{"compound": "Rh₂TiGa", "space_group": "#123", "method": "GGA-PBEsol", "cell volume V [Å³]": 55.56, "number of formula units Z": 1}
{"compound": "CsAmCl₃", "space_group": "#127", "method": "r²SCAN+rVV10", "cell volume V [Å³]": 340.2, "number of atoms in the cell": 10}
{"compound": "KCrVF6", "space_group": "Pmmm", "method": "r²SCAN+U", "cell volume V (Z = 1) [Å³]": 127.2}
{"compound": "Ti5In4Ga", "space_group": "P4/mmm", "method": "r²SCAN", "cell volume V [Å³]": 182.6, "number of formula units Z": 1, "volume per atom [Å³]": 18.26}
{"compound": "CsRb₂Bi", "space_group": "#225", "method": "r²SCAN+rVV10", "cell volume V (Z = 4) [Å³]": 717.1}
{"compound": "Ba₈CaSe₃Te₆", "space_group": "#157", "method": "r²SCAN", "cell volume V (18 atoms) [Å³]": 723.8, "volume per atom [Å³]": 40.21}
{"compound": "Rb₂CdSnS₄", "space_group": "#121", "method": "HSEsol", "cell volume V [Å³]": 428.2, "number of atoms in the cell": 16}
{"compound": "TaMoAs₂", "space_group": "#44", "method": "DFT-LDA", "cell volume V (8 atoms) [Å³]": 129.0}
{"compound": "Cs₃Ce₂AcTe₆", "space_group": "#12", "method": "r²SCAN+rVV10", "cell volume V (24 atoms) [Å³]": 1038}
{"compound": "Ti₃RhCo₄Ir₄", "space_group": "#10", "method": "GGA-PBEsol", "cell volume V (Z = 1) [Å³]": 153.0}
{"compound": "K2SnO2", "space_group": "P212121", "method": "r²SCAN", "cell volume V [Å³]": 435.0, "number of atoms in the cell": 20, "volume per atom [Å³]": 21.75}
{"compound": "ordered Ta₀.₅Nb₀.₅As₀.₅Sb₀.₅", "space_group": "#7", "method": "optB88-vdW", "cell volume V (8 atoms) [Å³]": 160.0}